Calculated properties

* ZrCdN2 (#156): DFT (r2SCAN) unit cell volume 55.58 Å³, number of formula units Z 1
* Sn2CuCoTi2 (#115): DFT (r2SCAN) unit-cell volume 104.9 Å³, number of atoms in the cell 6, volume per atom 17.48 Å³
* CdTl3SbO5 (#2): r2SCAN+rVV10 unit cell volume 355.4 Å³, number of atoms in the cell 20, volume per atom 17.77 Å³
* W4HfC5 (#160): DFT (r2SCAN) unit cell volume (hexagonal axes) 324.0 Å³, number of atoms in the cell 30
* 4H-silver (#194): SevenNet-0 (machine-learned potential) unit cell volume (4 atoms) 72.37 Å³, volume per atom 18.09 Å³
* BaGe (barium monogermanide) (#63): PET-MAD-S 1.6 (machine-learned potential) unit cell volume 264.8 Å³, number of atoms in the cell 8
* alpha-pentatantalum trisilicide (#140): DFT (r2SCAN) cell volume 504.3 Å³, number of formula units Z 4
* Ni2RhFe (#123): DFT (r2SCAN) volume of the unit cell 47.58 Å³, number of atoms in the cell 4
* Sn2PbO3 (#11): DFT-LDA conventional cell volume 209.7 Å³, number of atoms in the cell 12
* Al3B4N6As (#160): DFT (r2SCAN) cell volume V (hexagonal axes, 42 atoms) 376.9 Å³
* MgBeO2 (P41212): DFT (r2SCAN) conventional cell volume (Z = 4) 149.0 Å³, volume per atom 9.310 Å³
* ordered Sn0.5Ge0.5 (#36): PET-OMAD-S (machine-learned potential) unit cell volume (8 atoms) 219.5 Å³, volume per atom 27.43 Å³
* Cu2GeS2Te (#8): r2SCAN+D3(BJ) cell volume V 245.7 Å³, number of atoms in the cell 12
* AuK2H3 (#15): DFT (r2SCAN) volume of the unit cell 477.6 Å³, number of atoms in the cell 24
* GaAl3IrCo3 (#47): PET-OMat-S (machine-learned potential) unit cell volume (Z = 1) 98.37 Å³, volume per atom 12.30 Å³
* PdMnLiAs (#67): DFT (r2SCAN) volume of the conventional unit cell (16 atoms) 230.2 Å³, volume per atom 14.39 Å³
* ordered Ga0.25Al0.75N (#215): DFT (r2SCAN) volume of the unit cell (8 atoms) 85.28 Å³
* VO2 (Pbca): DFT (r2SCAN) conventional cell volume (Z = 8) 244.6 Å³
* theta-Al2Cu (I4/mcm): DFT (PBEsol) unit cell volume (Z = 4) 174.6 Å³
* SnSe (tin monoselenide) (#186): MACE-MPA-0 (machine-learned potential) (remark: doubtful) cell volume V 136.0 Å³, number of atoms in the cell 4
* Mo3Nb (#166): MACE-MPA-0 (machine-learned potential) unit cell volume (hexagonal axes, Z = 3) 195.4 Å³
* LiBaPb3B3N6 (R-3m): hybrid DFT (HSE06) unit cell volume (hexagonal axes, Z = 3) 650.3 Å³
* Zn9Ir2Ru (#166): DFT (r2SCAN) volume of the conventional unit cell (hexagonal axes) 490.3 Å³, number of formula units Z 3
* monoclinic hafnia (#14): PET-OMAD-S (machine-learned potential) cell volume V (Z = 4) 135.9 Å³, volume per atom 11.33 Å³